Simulation summary

DFT (r2SCAN) predicts that rhombohedral AuGe4Ni2 (R-3m) has a DOS at the Fermi level of 0.32 per eV per atom.